{"compound": "ordered SnTe0.5S1.5", "space_group": "C2/m", "system": "substitutional antimony on the tin site, Wyckoff site 4g, x = 0, y = 0.25, z = 0", "method": "r²SCAN+rVV10 with HSE06 band edges", "emission width at 300 K (hole capture at charge -1) [eV]": 0.22}
{"compound": "P14 Sr3", "space_group": "P2_1/c", "system": "substitutional selenium on the phosphorus site, 4e Wyckoff site, (x, y, z) = (0.43, 0.55, 0.82)", "method": "r²SCAN with HSE06 band edges", "remark": "further charges may be stable", "emission width at 300 K (hole capture at charge 0) [eV]": 0.43}
{"compound": "Al2TeSe2", "space_group": "I41md", "system": "Si on Al's site", "method": "r²SCAN+rVV10 with HSE06 band edges", "remark": "further charges may be stable", "emission width at 300 K (hole capture at charge -1) [eV]": 0.54}
{"compound": "strontium tin oxide (SrSnO3)", "space_group": "Cmcm", "system": "substitutional aluminum on the tin site", "method": "r²SCAN with HSE06 band edges", "remark": "further charges may be stable", "emission width at 300 K (electron capture at charge 0) [eV]": 0.66}
{"compound": "Zn4Se3S", "space_group": "P-43m", "system": "interstitial S", "method": "HSE06 hybrid DFT", "emission width at 300 K (electron capture at charge +1) [eV]": 0.40}
{"compound": "Al2 O7 Si2", "space_group": "C2/c", "system": "aluminum-on-silicon antisite defect", "method": "r²SCAN with HSE06 band edges", "emission width at 300 K (electron capture at charge 0) [eV]": 0.77}
{"compound": "ordered Mg0.125Cd0.875O", "space_group": "P3m1", "system": "oxygen monovacancy, Wyckoff site 1b, x = 1/3, y = 2/3, z = 0.89", "method": "r²SCAN with HSE06 band edges", "remark": "further charges may be stable; Its formation energy is below zero at every Fermi level, so either the crystal takes up this defect in bulk, or a competing phase that would limit it isn't listed", "emission width at 300 K (hole capture at charge 0) [eV]": 0.34}
{"compound": "2H-WS2", "space_group": "P63/mmc", "system": "Cl on S's site", "method": "HSE06 hybrid DFT", "emission width at 300 K (hole capture at charge 0) [eV]": 0.36}
{"compound": "Ca1 O5 Ti2", "space_group": "Pbam", "system": "substitutional lithium on the calcium site", "method": "r²SCAN with HSE06 band edges", "remark": "further charges may be stable", "emission width at 300 K (electron capture at charge 0) [eV]": 0.82}
{"compound": "Bi1 In1 S3", "space_group": "Pnma", "system": "bismuth-on-indium antisite defect", "method": "r²SCAN+rVV10 with HSE06 band edges", "remark": "further charges may be stable", "emission width at 300 K (electron capture at charge +1) [eV]": 0.29}
{"compound": "alpha-zinc pyrovanadate", "system": "vanadium-on-zinc antisite defect", "method": "r²SCAN with HSE06 band edges", "emission width at 300 K (hole capture at charge +1) [eV]": 0.59}
{"compound": "Ba1 In2 Se4", "space_group": "Fddd", "system": "substitutional magnesium on the indium site, Wyckoff site 32h, x = 0.09, y = 0.3, z = 0.25", "method": "r²SCAN+rVV10 with HSE06 band edges", "remark": "further charges may be stable", "emission width at 300 K (electron capture at charge 0) [eV]": 0.44}
{"compound": "Cd1 Cu2 Se3 Sn1 Te1", "space_group": "Cm", "system": "substitutional antimony on the tin site", "method": "r²SCAN+rVV10 with HSE06 band edges", "emission width at 300 K (hole capture at charge 0) [eV]": 0.21}
{"compound": "baddeleyite-type hafnium(IV) oxide", "system": "substitutional sodium on the hafnium site", "method": "r²SCAN with HSE06 band edges", "emission width at 300 K (electron capture at charge -2) [eV]": 0.74}
{"compound": "B1 Na1 O8 S2", "space_group": "P2/c", "system": "sodium monovacancy", "method": "r²SCAN with HSE06 band edges", "remark": "further charges may be stable", "emission width at 300 K (electron capture at charge 0) [eV]": 0.96}
{"compound": "K-phase YSiO2N", "space_group": "C2/c", "system": "silicon monovacancy, site (0.22, 0.46, 0.12), multiplicity 8, Wyckoff letter f", "method": "r²SCAN with HSE06 band edges", "remark": "further charges may be stable; By its imaginary polar vibration the perfect crystal would distort at 0 K, and these numbers are for the undistorted form", "emission width at 300 K (electron capture at charge -1) [eV]": 0.91}
{"compound": "In1 O6 Sr2 Ta1", "space_group": "C2/m", "system": "substitutional lithium on the strontium site", "method": "r²SCAN with HSE06 band edges", "emission width at 300 K (electron capture at charge 0) [eV]": 0.67}
{"compound": "α-Al2O3", "space_group": "R-3c", "system": "As on Al's site", "method": "r²SCAN with HSE06 band edges", "emission width at 300 K (electron capture at charge +2) [eV]": 1.05}
{"compound": "ordered AgInSe0.5S1.5", "space_group": "C2", "system": "substitutional nickel on the indium site", "method": "r²SCAN+rVV10 with HSE06 band edges", "emission width at 300 K (hole capture at charge -1) [eV]": 0.22}
{"compound": "wurtzite aluminium nitride", "system": "substitutional lanthanum on the aluminum site", "method": "r²SCAN with HSE06 band edges", "remark": "further charges may be stable", "emission width at 300 K (electron capture at charge +1) [eV]": 0.55}
{"compound": "M'-LuTaO4", "space_group": "P2/c", "system": "Lu on Ta's site", "method": "r²SCAN with HSE06 band edges", "remark": "further charges may be stable", "emission width at 300 K (electron capture at charge -1) [eV]": 0.60}
{"compound": "2H-WSe2", "space_group": "P63/mmc", "system": "interstitial Fe", "method": "r²SCAN+rVV10 with HSE06 band edges", "emission width at 300 K (hole capture at charge 0) [eV]": 0.24}
{"compound": "Ge1 Rb2 S3", "space_group": "C2/m", "system": "substitutional chlorine on the sulfur site, 4i site at (0.39, 0, 0.59)", "method": "r²SCAN+rVV10 with HSE06 band edges", "emission width at 300 K (hole capture at charge 0) [eV]": 0.63}
{"compound": "Zn4SeS3", "space_group": "P-43m", "system": "interstitial S", "method": "r²SCAN with HSE06 band edges", "emission width at 300 K (electron capture at charge +1) [eV]": 0.36}
{"compound": "lithium niobate-type magnesium titanium trioxide", "system": "oxygen self-interstitial", "method": "r²SCAN with HSE06 band edges", "remark": "further charges may be stable", "emission width at 300 K (hole capture at charge -2) [eV]": 0.65}
{"compound": "ceria (CeO2)", "space_group": "Fm-3m", "system": "interstitial Zn", "method": "HSE06 hybrid DFT", "remark": "further charges may be stable", "emission width at 300 K (hole capture at charge +1) [eV]": 0.53}
{"compound": "PtS2", "space_group": "R-3m", "system": "P on S's site", "method": "r²SCAN+rVV10 with HSE06 band edges", "emission width at 300 K (hole capture at charge -1) [eV]": 0.19}
{"compound": "Sc3 Se6 Y1", "space_group": "P2_1/m", "system": "selenium self-interstitial", "method": "r²SCAN with HSE06 band edges", "remark": "further charges may be stable", "emission width at 300 K (electron capture at charge +2) [eV]": 0.33}
{"compound": "CaTiTeO6", "space_group": "P312", "system": "O vacancy", "method": "r²SCAN with HSE06 band edges", "remark": "further charges may be stable", "emission width at 300 K (electron capture at charge +1) [eV]": 0.70}
{"compound": "inverse spinel MgGa2O4", "space_group": "Imma", "system": "O vacancy, site 8i at 0.24 0.25 0.0", "method": "r²SCAN with HSE06 band edges", "remark": "further charges may be stable", "emission width at 300 K (hole capture at charge +1) [eV]": 0.70}
{"compound": "yttrium(III) fluoride (YF3)", "space_group": "P-3c1", "system": "substitutional calcium on the yttrium site", "method": "r²SCAN with HSE06 band edges", "remark": "further charges may be stable", "emission width at 300 K (electron capture at charge 0) [eV]": 1.05}
{"compound": "O4 Se1 Te1", "space_group": "Cc", "system": "substitutional nitrogen on the oxygen site, at (0.19, 0.39, 0.18), Wyckoff 4a", "method": "r²SCAN with HSE06 band edges", "remark": "further charges may be stable", "emission width at 300 K (electron capture at charge 0) [eV]": 0.62}